DFT results

Crystal  Symmetry  Theory  Result
L12 NbAl$_3$  -  r2SCAN  cell volume V (4 atoms) 62.64 Å³
Hf$_4$TiC$_2$N$_3$  Immm, No. 71  SevenNet-l3i5 (machine-learned potential)  cell volume V 233.2 Å³; number of atoms in the cell 20